First-principles data

Calculations on Rb2KScF6 (P21/c) with r2SCAN yield a unit-cell volume of 364.4 Å³ and a number of atoms in the cell of 20.
With r2SCAN, we obtain for Mn3Fe3BP2 (#189) a unit cell volume (9 atoms) of 98.01 Å³.
Calculations on AlSb (F-43m) with PET-OMat-S (machine-learned potential) yield a unit cell volume (8 atoms) of 241.8 Å³ and a volume per atom of 30.22 Å³.
With PBE, we obtain for Pt2Ni2Cd3Sn3 (#6) a unit cell volume of 195.4 Å³ and a number of formula units Z of 1.